{"compound": "Al2In4NAs5", "space_group": "Pm, monoclinic", "method": "MACE-MPA-0 (machine-learned potential)", "Debye temperature derived from elastic moduli [K]": 259.7}
{"compound": "Fe2BiSbO8", "space_group": "Immm", "method": "SevenNet-l3i5 (machine-learned potential)", "remark": "not the ground state", "Debye temperature derived from elastic moduli [K]": 466.7}
{"compound": "Rh2CoTa", "space_group": "P4/mmm, tetragonal", "method": "PBEsol", "Debye temperature derived from elastic moduli [K]": 474.3}
{"compound": "Cu2AgAsTe4", "space_group": "Pmn21, orthorhombic", "method": "r2SCAN", "Debye temperature derived from elastic moduli [K]": 194.8}
{"compound": "Ag3VSSe3", "space_group": "R3m", "method": "HSE12s", "Debye temperature derived from elastic moduli [K]": 143.9}
{"compound": "Al3CuP2Se2", "space_group": "P-4m2, tetragonal", "method": "PBEsol", "Debye temperature derived from elastic moduli [K]": 379.6}
{"compound": "AlInEuGe2", "space_group": "P3m1, trigonal", "method": "HSE06", "Debye temperature derived from elastic moduli [K]": 265.8}
{"compound": "BiRbTe2", "space_group": "R-3m, rhombohedral", "method": "PBEsol", "Debye temperature derived from elastic moduli [K]": 156.5}
{"compound": "Ni3CoPd2Pt2", "space_group": "C2/m, monoclinic", "method": "PET-OMat-S (machine-learned potential)", "Debye temperature derived from elastic moduli [K]": 351.3}
{"compound": "AlPTe2Se2", "space_group": "P1, triclinic", "method": "r2SCAN", "Debye temperature derived from elastic moduli [K]": 175.3}
{"compound": "ordered ZrMoSi0.25Ge0.75", "space_group": "Pm, monoclinic", "method": "PBEsol", "Debye temperature derived from elastic moduli [K]": 449.3}
{"compound": "TaNb3AsBi3", "space_group": "Pmm2, orthorhombic", "method": "PBEsol", "Debye temperature derived from elastic moduli [K]": 266.9}
{"compound": "ZnSiN2", "space_group": "P3m1", "method": "PBEsol", "Debye temperature derived from elastic moduli [K]": 672.7}
{"compound": "RuNbGe", "space_group": "P-6m2, hexagonal", "method": "WC", "Debye temperature derived from elastic moduli [K]": 410.9}
{"compound": "ordered GeTe0.5S1.5", "space_group": "C2, monoclinic", "method": "r2SCAN", "Debye temperature derived from elastic moduli [K]": 210.0}
{"compound": "RhV4", "space_group": "C2/m, monoclinic", "method": "PBEsol", "Debye temperature derived from elastic moduli [K]": 473.2}
{"compound": "InLiAg2Br2Cl4", "space_group": "P1, triclinic", "method": "PBEsol", "Debye temperature derived from elastic moduli [K]": 144.1}
{"compound": "Y2SeH4", "space_group": "R-3m, rhombohedral", "method": "HSEsol", "Debye temperature derived from elastic moduli [K]": 516.9}
{"compound": "Ca6SeS5", "space_group": "C2/m", "method": "PET-OMAD-S (machine-learned potential)", "Debye temperature derived from elastic moduli [K]": 425.3}
{"compound": "indium orthoarsenate (InAsO4)", "space_group": "I41/amd, tetragonal", "method": "PBEsol", "Debye temperature derived from elastic moduli [K]": 446.5}
{"compound": "BiBaLi", "space_group": "P-6m2, hexagonal", "method": "rev-vdW-DF2", "Debye temperature derived from elastic moduli [K]": 185.8}
{"compound": "HfGe2Si3N8", "space_group": "R-3m, rhombohedral", "method": "PBEsol", "Debye temperature derived from elastic moduli [K]": 790.0}
{"compound": "NiCo3Fe", "space_group": "Pmm2, orthorhombic", "method": "MACE-MPA-0 (machine-learned potential)", "remark": "not the ground state", "Debye temperature derived from elastic moduli [K]": 443.8}
{"compound": "ordered Ga0.75Al0.25Sb0.5P0.5", "space_group": "Cmm2, orthorhombic", "method": "PET-OMAD-S (machine-learned potential)", "Debye temperature derived from elastic moduli [K]": 307.8}